Computed values

VWMo [I4mm]; r2SCAN; plasma frequency: 6.9 eV; root-mean-square Fermi velocity: 0.84 ×10⁶ m/s; total DOS at the Fermi level (both spins): 0.38 per eV per atom; electron-phonon interaction constant λ_el-ph: 0.18; transport e-ph coupling strength (λ_tr): 0.18; median phonon energy weighted by α_tr²F(ω)/ω: 27 meV